crystal; symmetry; method; calculated min. direct gap [eV]; hole effective mass m_h* harmonically averaged over directions [m₀]
trigonal SrSn2Te3; P-3m1; HISS; 1.189; 0.184